Simulation summary

CrMnPt6 (No. 123) by r²SCAN -> zz component of the Mn electric-field-gradient tensor in its principal axis system 0.22 ×10²¹ V/m², EFG asymmetry parameter η at the Mn site 0.00, Mn quadrupolar coupling constant CQ (absolute value) 1.78 MHz, highest pure quadrupole resonance frequency of manganese 0.534 MHz